Computed values

HSE predicts that a (01-11) slab of Cs2CeCl6 (cesium hexachlorocerate(IV)) (space group #164) (top layer 2 Cl, then Cl, from the bulk band edges) has an E_vac − E_CBM of 5.16 eV.

GGA-PBEsol predicts that the sigma-nickel(II) pyrophosphate(010) surface (space group #14) (14.7 Å film) (remark: not the ground state) has an E_vac − E_CBM of 5.97 eV.